DFT results

According to r²SCAN, Pb₄ZnS₂Se₃ (space group #166) has a unit-cell volume (hexagonal axes, Z = 3) of 780.3 Å³.

According to HSE06, LaSr4 (space group R-3m) has a volume of the conventional unit cell (hexagonal axes, 15 atoms) of 767.4 Å³.

According to r²SCAN, AuRuO₂ (space group #12) has a unit cell volume (160 atoms) of 1997 Å³.

At the MACE-MPA-0 (machine-learned potential) level, NbRuCuAl (space group #47) (remark: doubtful: it relaxed to a cell whose proportions differ from the given one's by over 8%) shows a unit-cell volume (Z = 1) of 58.44 Å³ and a volume per atom of 14.61 Å³.

At the MACE-MPA-0 (machine-learned potential) level, Zr2In (space group C2/m) shows a conventional cell volume (Z = 4) of 270.5 Å³ and a volume per atom of 22.54 Å³.

According to HISS, Y₆AlGaN₂ (space group #225) has a volume of the unit cell of 852.7 Å³ and a number of formula units Z of 4.

According to HSE06, Mg₃HfAu₄ (space group #123) has a volume of the unit cell of 145.9 Å³, a number of formula units Z of 1 and a volume per atom of 18.23 Å³.

At the TPSS level, In₂BiP (space group #115) shows a conventional cell volume (Z = 1) of 129.5 Å³.

At the PET-OMat-S (machine-learned potential) level, Fe₂CoPt₂Ni (space group #99) shows a cell volume V of 77.77 Å³ and a number of atoms in the cell of 6.

According to B3LYP, Ba₂ZnWO₆ (space group #225) has a unit-cell volume of 554.4 Å³ and a number of formula units Z of 4.

According to PBE, CsRbS₃ (space group #36) has a cell volume V of 685.5 Å³ and a number of formula units Z of 4.

According to r²SCAN, Zr₂TiSi₂ (space group #127) has a unit-cell volume (Z = 2) of 177.0 Å³.

According to HSE06, CsAu (space group P-6m2) has a cell volume V (Z = 1) of 101.5 Å³.

According to rev-vdW-DF2, RuGe (space group Pnma) has a cell volume V (8 atoms) of 121.3 Å³.

At the AM05 level, ordered W₀.₅Mo₀.₅Si₂ (space group #3) shows a cell volume of 236.9 Å³ and a number of atoms in the cell of 18.

According to r²SCAN, Be₂GaGeSiN₅ (space group #21) has a cell volume of 370.4 Å³, a number of atoms in the cell of 40 and a volume per atom of 9.260 Å³.

At the HSE06 level, SrIn₂As₂ (space group #194) shows a unit-cell volume of 284.9 Å³ and a number of atoms in the cell of 10.

At the LDA level, Na₂AgAs (space group #63) shows a unit cell volume (Z = 4) of 334.1 Å³.

At the r2SCAN+rVV10 level, MgBeTe₂ (space group #92) shows a conventional cell volume (16 atoms) of 455.8 Å³.

According to PBEsol, CuIrCoSn (space group #216) has a volume of the unit cell of 220.8 Å³ and a number of atoms in the cell of 16.

At the GFN1-xTB (tight binding) level, Co₂NiSi₆ (space group #65) shows a unit-cell volume (Z = 4) of 503.4 Å³.

According to PBEsol, SnSi5C6 (space group P3m1) has a cell volume (12 atoms) of 134.7 Å³.

At the r2SCANh level, In₂GeTe (space group #122) shows a cell volume (16 atoms) of 519.5 Å³ and a volume per atom of 32.47 Å³.

At the MACE-MPA-0 (machine-learned potential) level, ScSbLa₂O₆ (space group #146) shows a conventional cell volume (hexagonal axes, Z = 6) of 914.0 Å³.